DFT results

Q: What does r²SCAN+D3(BJ) give for Sr2ZnCdO2Te2 [Cm] (remark: doubtful: it includes the strain energy of another functional's geometry)?
A: The formation energy is -1.76 eV/atom.

Task: estimate the r²SCAN+rVV10 result for the TaN(11-20) [P-62m]/tetragonal V3B2(100) interface.
Answer: shortest distance across 1.68 Å

Q: What does r²SCAN+rVV10 give for BaYAuSe2S [Cmcm]?
A: The energy above hull is 28 meV/atom, the cohesive energy is 4.94 eV/atom, the density is 6.71 g/cm³ and the formation energy with spin-orbit coupling is -1.793 eV/atom.

Task: estimate the r²SCAN+rVV10 result for the body-centered tetragonal In(001)/cubic Ni3Ge(100) interface, fit 4.
Answer: work of separation 3.08 J/m², shortest distance across 2.42 Å and contact potential -1.03 eV

Q: What does r²SCAN with HSE06 band edges give for interstitial H in Na5Pr4Si4O16F [I-4] (in the growth that favours it most)?
A: The formation energy with Fermi level in mid gap is 1.29 eV.

Task: estimate the r²SCAN result for M'-TaTbO4 (at 300 K).
Answer: frequency below which heat is carried in 100 nm grains (50%) 85 cm-1 and frequency below which heat is carried in 100 nm grains (90%) 357 cm-1

Task: estimate the HSE06 result for NiLiBO3 [P-1].
Answer: theoretical band gap 4.66 eV

Q: What does r²SCAN give for Cu3PS4 [I-42m]?
A: The formation energy is -0.36 eV/atom.

Task: estimate the r²SCAN result for Co3TiSc2 [Cmmm].
Answer: states at the Fermi level 0.34 per eV per atom

Task: estimate the r²SCAN+rVV10 with HSE06 band edges result for C substituting for Bi in anti-Ruddlesden–Popper Bi2Ca4O (in the growth that favours it most).
Answer: formation energy with Fermi level in mid gap 2.30 eV

Task: estimate the r²SCAN result for MgMnSi [P4/nmm].
Answer: formation energy -0.25 eV/atom

Task: estimate the HSE06 result for BiTiOsO6 [P21].
Answer: theoretical least direct gap 2.10 eV, density 7.81 g/cm³ and energy above competing phases 78 meV/atom

Task: estimate the PBEsol result for SnPd5 [C2/m].
Answer: lowest optical phonon at the zone centre (negative if imaginary) 85.06 cm⁻¹

Task: estimate the r²SCAN result for Ba2Pd6GaGe [C2/m].
Answer: electrons per atom (filled shells, Ga 4p) 2.3, band centre from the Fermi level (filled shells, Ga 4p) -2.70 eV, electrons per atom (filled shells, Ge 4s) 1.4, band centre from the Fermi level (filled shells, Ge 4s) -9.27 eV, electrons per atom (filled shells, Ge 4p) 3.0 and band centre from the Fermi level (filled shells, Ge 4p) -3.23 eV

Task: estimate the r²SCAN result for Rh2LaGe [Cmcm].
Answer: mean Bader charge (La) 1.57 e, mean Bader charge (Rh) -0.81 e and mean Bader charge (Ge) 0.06 e

Q: What does r²SCAN give for Sn4Ir3RhBa2 [P-4m2]?
A: The states at Fermi level with spin-orbit coupling is 0.62 per eV per atom.

Q: What does HSE06 give for PmTlGeBr6 [P312] (remark: 4f levels left out)?
A: The theoretical least direct gap is 4.19 eV, the theoretical band gap with spin-orbit coupling is 3.69 eV and the theoretical least direct gap with spin-orbit coupling is 3.93 eV.

Q: What does r²SCAN+rVV10 give for C14H13NOS [P21]?
A: The mean Bader basin volume (C) is 9.9 Å³, the mean Bader basin volume (H) is 6.2 Å³, the mean Bader basin volume (O) is 14.8 Å³, the mean Bader basin volume (N) is 10.8 Å³ and the mean Bader basin volume (S) is 25.1 Å³.

Q: What does r²SCAN+rVV10 give for PbAgTlCl4 [P21/m]?
A: The volume is 27.1 Å³/atom.

Q: What does r²SCAN+rVV10 give for ZnSrBaSe3 [Pnma]?
A: The quadrupole coupling size (Sr) is 23.4 MHz, the highest NQR line (Sr) is 3.77 MHz, the field gradient Vzz (Zn) is -3.21 ×10²¹ V/m², the field gradient's asymmetry (Zn) is 0.05, the quadrupole coupling size (Zn) is 9.47 MHz and the highest NQR line (Zn) is 2.84 MHz.

Task: estimate the r²SCAN result for a neutral Sn-site vacancy in rock salt SnAs (Sn-rich).
Answer: unrelaxed formation energy 1.34 eV

Q: What does r²SCAN give for Sn4In2Ba [Cmmm]?
A: The resistivity times mean free path along worst axis is 39.5 ×10⁻¹⁶ Ω m².

Task: estimate the SevenNet-0 (machine-learned potential) result for RhInLi2O4 [P2/m].
Answer: lowest optical phonon at the zone centre (negative if imaginary) 83.19 cm⁻¹

Q: What does r²SCAN give for BaLi4 [P63/mmc]?
A: The nearest neighbours (Li–Li) is 2.93 Å and the nearest neighbours (Li–Ba) is 3.84 Å.